Task: estimate the PBEsol result for BeMg3SeTe3 [Cm].
Answer: lowest optical phonon at the zone centre (negative if imaginary) 35.25 cm⁻¹, mean electronic relative permittivity 6.021 and long-wavelength refractive index (mean over directions) 2.454

Q: What does PBEsol give for PbSnSSe [R-3m]?
A: The lowest optical phonon at the zone centre (negative if imaginary) is 39.81 cm⁻¹.

Q: What does r2SCAN give for PbSn [R-3m] (-2% uniaxial strain along [1-100])?
A: The lowest optical phonon at the zone centre (negative if imaginary) is 20.25 cm⁻¹.

Task: estimate the vdW-DF3-opt1 result for hcp Al [P63/mmc] (+1.6% [0001] uniaxial strain).
Answer: lowest optical phonon at the zone centre (negative if imaginary) 125.5 cm⁻¹

Q: What does r2SCAN give for KAuO2 [Cmcm]?
A: The lowest optical phonon at the zone centre (negative if imaginary) is 82.12 cm⁻¹, the mean electronic relative permittivity is 3.486 and the long-wavelength refractive index (mean over directions) is 1.867.

Q: What does PBEsol give for In [Cmcm]?
A: The lowest optical phonon at the zone centre (negative if imaginary) is 31.50 cm⁻¹.

Task: estimate the PBEsol result for Pb3SnSe4 [R-3m] (-3% (0001) biaxial strain, out-of-plane dimension fixed).
Answer: lowest optical phonon at the zone centre (negative if imaginary) 45.54 cm⁻¹

Task: estimate the r2SCAN+D3(BJ) result for Sn2S3Te [P-3m1] (-0.5% biaxial strain in the (0001) plane).
Answer: lowest optical phonon at the zone centre (negative if imaginary) 65.11 cm⁻¹

Task: estimate the Stillinger-Weber (force field) result for CdZn3Se2Te2 [R3m] (+2.25% strain along [11-20], no Poisson relaxation).
Answer: lowest optical phonon at the zone centre (negative if imaginary) 44.04 cm⁻¹

Q: What does PBEsol give for Mg2CdZnO4 [P-4m2] (-1% [001] uniaxial strain)?
A: The lowest optical phonon at the zone centre (negative if imaginary) is 77.42 cm⁻¹, the mean electronic relative permittivity is 4.190 and the long-wavelength refractive index (mean over directions) is 2.047.

Task: estimate the r2SCAN result for BaNiLiGa [R3m].
Answer: lowest optical phonon at the zone centre (negative if imaginary) 36.37 cm⁻¹

Task: estimate the PBEsol result for BeAg2TiS4 [I-42m].
Answer: lowest optical phonon at the zone centre (negative if imaginary) 46.65 cm⁻¹

Task: estimate the PBEsol result for AgPF4 [P4/mmm].
Answer: lowest optical phonon at the zone centre (negative if imaginary) -419.8 cm⁻¹

Q: What does EAM (force field) give for CuAl2-type Ta2Ni (biaxially strained by -1% in the (100) plane)?
A: The lowest optical phonon at the zone centre (negative if imaginary) is 75.63 cm⁻¹.

Task: estimate the PBEsol result for Ag2CdTiS2Se2 [Fmm2].
Answer: lowest optical phonon at the zone centre (negative if imaginary) 32.17 cm⁻¹

Q: What does r2SCAN give for BaSrLaRuO6 [R3] (-1.5% [11-20] uniaxial strain) (remark: not the ground state)?
A: The lowest optical phonon at the zone centre (negative if imaginary) is 68.50 cm⁻¹.

Task: estimate the PBEsol result for ZnS [P63mc] (+1% strain along [1-100], no Poisson relaxation).
Answer: lowest optical phonon at the zone centre (negative if imaginary) 17.57 cm⁻¹

Q: What does PBEsol give for La4Si3GeO14 [Pm]?
A: The lowest optical phonon at the zone centre (negative if imaginary) is 61.46 cm⁻¹, the mean electronic relative permittivity is 3.447 and the long-wavelength refractive index (mean over directions) is 1.857.

Q: What does PBEsol give for Ga2AlAsSb2 [I-4m2] (-3% strain along [110], no Poisson relaxation)?
A: The lowest optical phonon at the zone centre (negative if imaginary) is 55.02 cm⁻¹.

Q: What does SevenNet-0+D3(BJ) (machine-learned potential) give for ZrTeHI [R3m]?
A: The lowest optical phonon at the zone centre (negative if imaginary) is 63.37 cm⁻¹.

Q: What does HSE06 give for Ti2CoPt2Si4 [P-3m1]?
A: The lowest optical phonon at the zone centre (negative if imaginary) is 60.16 cm⁻¹.

Q: What does HSE06 give for ScCuSi [P63/mmc] (+1.6% (0001) biaxial strain, out-of-plane dimension fixed)?
A: The lowest optical phonon at the zone centre (negative if imaginary) is -156.1 cm⁻¹.

Task: estimate the PBEsol result for Ga2Al5As2Sb5 [R3m] (+2.4% uniaxial strain along [0001]).
Answer: lowest optical phonon at the zone centre (negative if imaginary) 28.71 cm⁻¹

Q: What does PBEsol give for Li2CdGeS2Te2 [Fmm2]?
A: The lowest optical phonon at the zone centre (negative if imaginary) is 41.83 cm⁻¹.